1. Sc2(SeO3)2(SeO4) [P21/c], Se vacancy, site 4e at 0.29 0.1 0.05: hybrid DFT (HSE06) (+1/0) donor level above the valence band 2.16 eV, donor ionization energy (+1/0) 3.51 eV, acceptor ionization energy (0/−1) 2.73 eV, (0/−1) acceptor level below the conduction band 2.94 eV, (−1/−2) double acceptor level above the valence band 3.42 eV, (−1/−2) double acceptor level below the conduction band 2.25 eV
2. Li2PdO2 [Immm, no. 71], hydrogen interstitial: r2SCAN with HSE06 band edges (+1/0) donor level above the valence band 1.97 eV, donor ionization energy (+1/0) 1.22 eV, acceptor ionization energy (0/−1) 2.42 eV, (0/−1) acceptor level below the conduction band 0.77 eV